Simulation summary

According to r²SCAN, interstitial H in W2Re2AlSi7 [Imm2] has a binding energy (BE) of one additional H atom of -1.91 eV, a relaxation volume of one H interstitial of 3.6 Å3 and a change in the cell's net magnetic moment due to a single hydrogen interstitial of 0.00 μB.

According to r²SCAN, hexagonal Y3RhGa3Ge2 [P-62m, hexagonal] has a gallium 4p occupation number per atom of 2.1, a centroid of the occupied Ga 4p PDOS (EF = 0) of -3.67 eV, a germanium 4s occupation number per atom of 1.3, a centroid of the occupied Ge 4s PDOS (EF = 0) of -9.19 eV, a germanium 4p occupation number per atom of 3.0 and a centroid of the occupied Ge 4p PDOS (EF = 0) of -3.10 eV.

According to r²SCAN, tetragonal Y2Ni4GeP3 [P4mm, tetragonal] has an yttrium 4d occupation number per atom of 2.3, a centroid of the occupied Y 4d PDOS (EF = 0) of -3.45 eV, a nickel 3d occupation number per atom of 8.9, a centroid of the occupied Ni 3d PDOS (EF = 0) of -2.39 eV, a germanium 4s occupation number per atom of 1.4 and a centroid of the occupied Ge 4s PDOS (EF = 0) of -9.63 eV.

At the r²SCAN+rVV10 level, triclinic RbMg2PuCl8 [P-1, triclinic] shows a nearest-neighbour Mg–Cl distance of 2.39 Å, a nearest-neighbour Pu–Cl distance of 2.69 Å and a nearest-neighbour Rb–Cl distance of 3.17 Å.

At the r²SCAN level, orthorhombic MgRhIn4 [Pmma, orthorhombic] shows an interband ε2 at 0.5 eV of 45, an interband ε2 at 0.75 eV of 32, an interband ε2 at 1 eV of 45, an interband ε2 at 1.25 eV of 43, an interband ε2 at 1.5 eV of 44 and an interband ε2 at 2 eV of 32.

At the WC level, orthorhombic HfIrCu [Cmcm, orthorhombic] (+1.6% biaxial strain in the (010) plane) shows a calculated energy gap of 0.00 eV.

According to r²SCAN+rVV10, orthorhombic RbMnPu2Se4 [Cmcm, orthorhombic] has a magnetisation μ0M of 0.31 T and an electron spin polarisation at εF of 100 %.

At the r²SCAN level, hexagonal Gd3FeGaS7 [P63, hexagonal] shows an effective density of states at the valence band edge at 300 K of 2e+20 cm^-3, an energy offset ΔE to the next same-spin valence band of 0.78 eV and an absolute energy difference between the majority- and minority-spin VBMs of 0.01 eV.